Computed values

FeMnSi (Pnma) by r2SCAN with spin–orbit coupling → magnetocrystalline anisotropy constant 0.76 MJ/m³, MCA energy 0.087 meV per magnetic atom, μ₀H_K 1.2 T, magnetic hardness parameter κ 0.61, BH_max limit 508 kJ/m³, total spin magnetisation (μ₀M_spin) 1.60 T
RbKFeO3 (P-1) by r2SCAN with spin–orbit coupling → magnetocrystalline anisotropy constant 0.80 MJ/m³, MCA energy 0.49 meV per magnetic atom
CrSb2Ti5 (I4/mcm) by r2SCAN with spin–orbit coupling → magnetocrystalline anisotropy constant -0.067 MJ/m³, MCA energy -0.059 meV per magnetic atom
B4MnW3 (Pmm2) by r2SCAN with spin–orbit coupling → magnetocrystalline anisotropy constant 1.17 MJ/m³, MCA energy 0.58 meV per magnetic atom, μ₀H_K 7.5 T, magnetic hardness parameter κ 3.10, BH_max limit 30 kJ/m³, total spin magnetisation (μ₀M_spin) 0.39 T
CoRh2Sc4 (R-3m) by r2SCAN with spin–orbit coupling → magnetocrystalline anisotropy constant 0.13 MJ/m³, MCA energy 0.10 meV per magnetic atom
Ag4MnSe4 (I-42m) by r2SCAN with spin–orbit coupling → magnetocrystalline anisotropy constant -0.92 MJ/m³, MCA energy -1.2 meV per magnetic atom, total spin magnetisation (μ₀M_spin) 0.18 T
Ca3MnO4 (Pmmm) by r2SCAN with spin–orbit coupling → magnetocrystalline anisotropy constant 0.043 MJ/m³, MCA energy 0.028 meV per magnetic atom
Ca2FeRh2 (Immm) by r2SCAN with spin–orbit coupling → magnetocrystalline anisotropy constant 0.58 MJ/m³, MCA energy 0.36 meV per magnetic atom
MnPt9Ti2 (P4/mmm) by r2SCAN with spin–orbit coupling → magnetocrystalline anisotropy constant 0.35 MJ/m³, MCA energy 0.39 meV per magnetic atom
MnPdPt2 (P4/mmm) by r2SCAN with spin–orbit coupling → magnetocrystalline anisotropy constant 6.37 MJ/m³, MCA energy 2.4 meV per magnetic atom
Cr3Ir4W (I4/mmm) by r2SCAN with spin–orbit coupling → magnetocrystalline anisotropy constant -9.02 MJ/m³, MCA energy -2.1 meV per magnetic atom
AgCrP2S6 (P2/c) by r2SCAN with spin–orbit coupling → magnetocrystalline anisotropy constant 0.0030 MJ/m³, MCA energy 0.0038 meV per magnetic atom
As3CV5 (P63/mcm) by r2SCAN with spin–orbit coupling → magnetocrystalline anisotropy constant -0.058 MJ/m³, MCA energy -0.021 meV per magnetic atom
CrP2RuSr (I-4m2) by r2SCAN with spin–orbit coupling → magnetocrystalline anisotropy constant 0.91 MJ/m³, MCA energy 0.53 meV per magnetic atom
Co5Ga7La (Imm2) by r2SCAN with spin–orbit coupling → magnetocrystalline anisotropy constant 0.22 MJ/m³, MCA energy 0.051 meV per magnetic atom, μ₀H_K 1.2 T, magnetic hardness parameter κ 1.13, BH_max limit 42 kJ/m³, total spin magnetisation (μ₀M_spin) 0.46 T
CrRu3 (P63/mmc) by r2SCAN with spin–orbit coupling → magnetocrystalline anisotropy constant -2.37 MJ/m³, MCA energy -0.79 meV per magnetic atom, total spin magnetisation (μ₀M_spin) 0.17 T